Q: What does r2SCAN give for Cs3P7 (P41, no. 76)?
A: The net moment per formula unit is 0.00 μB.

Q: What does PBE+D3(BJ) give for ReMoS2Se2 (P-6m2, no. 187)?
A: The total magnetic moment is 0.43 μB per formula unit.

Task: estimate the HSE06 result for NiSb2O6 (Cmmm) (remark: another spin order may be lower).
Answer: total spin moment 2.00 μB/formula unit

Task: estimate the r2SCAN result for C14 ScFe2 (P63/mmc).
Answer: magnetic moment 3.43 μB/formula unit

Q: What does r2SCAN give for ScNiCu (Cmcm)?
A: The total magnetic moment is 0.00 μB per formula unit.

Task: estimate the r2SCAN result for In2Ca5Sb (I4/mcm, no. 140).
Answer: total spin moment 0.58 μB/formula unit

Q: What does PBE+U give for Cr2Ga2GeO8 (C2/m) (remark: another spin order may be lower)?
A: The total spin moment per formula unit is 6.01 μB.

Task: estimate the r2SCAN+rVV10 result for LaScOS2 (P21/m).
Answer: magnetic moment 0.00 μB/formula unit

Q: What does r2SCAN+U+rVV10 give for MnCaKBr6 (P-31c, no. 163)?
A: The net magnetic moment is 4.00 μB per formula unit.

Q: What does BEEF-vdW give for tetragonal Fe2B (I4/mcm)?
A: The total magnetic moment is 4.04 μB/formula unit.

Q: What does r2SCAN give for Mn4ZnSe8 (F-43m, no. 216)?
A: The magnetic moment per formula unit is 14.00 μB.

Q: What does PBEsol+SOC give for VHf2Se4Te2 (P3m1, no. 156) (remark: another spin order may be lower)?
A: The total magnetic moment per formula unit is 1.20 μB.

Task: estimate the r2SCAN result for VCr3Ni3 (Pm) (remark: the magnetic order is undecided).
Answer: net moment 0.67 μB/formula unit

Q: What does r2SCAN give for Sc2W (I4/mcm)?
A: The magnetic moment is 0.00 μB per formula unit.

Q: What does r2SCAN+rVV10 give for Ba2F5 (Ibam, no. 72) (remark: the magnetic order is undecided)?
A: The magnetic moment is 1.00 μB per formula unit.

Task: estimate the r2SCAN result for orthorhombic MgSiN2 (Pna21).
Answer: net magnetic moment 0.00 μB per formula unit

Task: estimate the r2SCAN result for Sr4I5F3 (P-62m, no. 189).
Answer: total magnetic moment 0.00 μB/formula unit

Task: estimate the r2SCAN+rVV10 result for Cd3ZnTe4 (R3m).
Answer: magnetic moment 0.00 μB/formula unit

Task: estimate the LDA result for Fe2RbAs2 (I4/mmm, no. 139) (remark: doubtful: it relaxed to a cell whose proportions differ from the given one's by over 8%; other calculations of this phase find no net moment).
Answer: magnetic moment 1.46 μB per formula unit

Task: estimate the r2SCAN result for Pr6Fe13Sb (I4/mcm) (remark: 4f moments left out).
Answer: net magnetisation per formula unit 0.00 Bohr magnetons

Task: estimate the r2SCAN result for RaCaRh2H6 (Fm-3m).
Answer: net magnetisation per formula unit 0.00 Bohr magnetons

Q: What does r2SCAN give for AlLiCs2F6 (P-3m1, no. 164)?
A: The net magnetic moment is 0.00 μB per formula unit.

Task: estimate the r2SCAN result for Pt2Pd3Co (P-62m, no. 189).
Answer: net magnetic moment 4.22 μB per formula unit

Q: What does r2SCAN+rVV10 give for BeN3Cl (Pnma, no. 62)?
A: The total magnetic moment per formula unit is 0.00 μB.